Simulation summary

When Au2Cu (P-3m1) is calculated with PBEsol, the volume of the unit cell (3 atoms) is 46.82 Å³.

When diruthenium phosphide (Ru2P) (Pnma) is calculated with PBE, the unit cell volume is 160.2 Å³ and the number of atoms in the cell is 12.

We ran PBEsol on AuSbSe2 (R-3m) and found that its conventional cell volume (hexagonal axes) is 267.9 Å³ and its number of atoms in the cell is 12.

When ReMn2Li3O6 (C2/m) is calculated with r2SCAN+U, the cell volume (24 atoms) is 235.9 Å³.

We ran vdW-DF-cx on Sb4Te3Se3 (Cm) and found that its volume of the conventional unit cell is 583.4 Å³ and its number of atoms in the cell is 20.

When IrRu (P-6m2) is calculated with PBE, the cell volume V (Z = 1) is 28.21 Å³ and the volume per atom is 14.10 Å³.

We ran r2SCAN on defect stannite ZnIn2Se4 (I-42m) and found that its cell volume V is 385.9 Å³ and its number of atoms in the cell is 14.

When ZnSiPBi (Cc) is calculated with PBEsol, the unit cell volume is 378.0 Å³, the number of formula units Z is 4 and the volume per atom is 23.62 Å³.

We ran MACE-MPA-0 (machine-learned potential) on Zn4Cd3MgO8 (P3m1) and found that its unit cell volume is 223.9 Å³ and its number of formula units Z is 1.

When CoMgO2 (P4/mmm) is calculated with PBEsol (remark: not the ground state), the volume of the conventional unit cell (4 atoms) is 36.14 Å³.

When Nb2TaVN4 (P3m1) is calculated with PBEsol, the unit-cell volume is 81.04 Å³ and the number of atoms in the cell is 8.

When Al4RhCaSi2 (P4/mmm) is calculated with PBEsol, the volume of the conventional unit cell (Z = 1) is 141.0 Å³ and the volume per atom is 17.62 Å³.

We ran PBEsol on SnCdLiNaS3Se (P1) and found that its volume of the unit cell (8 atoms) is 200.9 Å³.

When LiWO2 (R-3m) is calculated with PBE, the unit cell volume (hexagonal axes, 12 atoms) is 109.9 Å³ and the volume per atom is 9.160 Å³.

We ran r2SCAN on Mg7Ca2As3P3 (P31m) and found that its unit cell volume (Z = 1) is 325.2 Å³.

When antiperovskite InCo3N is calculated with revPBE, the volume of the conventional unit cell is 58.26 Å³ and the number of atoms in the cell is 5.